Simulation summary

At the DFT (r2SCAN) level, MgRh$_{6}$Ge$_{4}$ in P$\bar{6}$m2, #187 shows a permittivity at 633 nm (ε1) of 1.2 and a permittivity at 633 nm (ε2) of 18.
According to SCAN+rVV10, a neutral aluminum-site vacancy (V_Al) in LaAlGeO5 in C2/c (48-atom simulation cell) (remark: doubtful: the moment doesn't fit the electron count, so bands are partly filled on this k-mesh) has a calculated widest gap near the Fermi level of 2.536 eV and a calculated gap between filled and empty levels of 0.000 eV.
At the r²SCAN+rVV10 with HSE06 band edges level, S on Se's site in K2ThSeS2 in C2/m (in the growth that favours it most) shows a formation energy with Fermi level at valence band top (charge 0) of -0.04 eV.
According to hybrid DFT (HSE06), hexagonal C<sub>2</sub>InNb<sub>4</sub>Si in P-6m2 (at the lattice parameters of Nb<sub>4</sub>InGaC<sub>2</sub>) has a density of states within about 0.2 eV of the Fermi level of 0.363 states/eV per atom.
According to HSE06 + spin-orbit coupling, p-type conduction in CaBi$_{2}$O$_{6}$ in P4$_{2}$/mnm, #136 has a highest power factor over relaxation time (300 K) of 5.9 ×10¹⁰ W/(m K² s), a highest power factor over relaxation time (600 K) of 14 ×10¹⁰ W/(m K² s) and a highest power factor over relaxation time (900 K) of 19 ×10¹⁰ W/(m K² s).
According to DFT (r2SCAN), ScZr$_{5}$Al$_{2}$ in Pbam, #55 has a bulk modulus of 95 GPa.
At the hybrid DFT (HSE06) level, Y$_{3}$Ir$_{2}$AgIn$_{3}$ in P$\bar{6}$2m, #189 (at a pressure of 2 GPa) shows a calculated band gap of 0.00 eV.
At the r²SCAN + spin-orbit coupling level, Cs$_{4}$SnS$_{4}$ in P4$_{2}$/nmc, #137 shows a valence spin splitting of 0.00 meV, a valence spin splitting coefficient α of 0.00 eV Å, a conduction spin splitting of 0.00 meV and a conduction spin splitting coefficient α of 0.00 eV Å.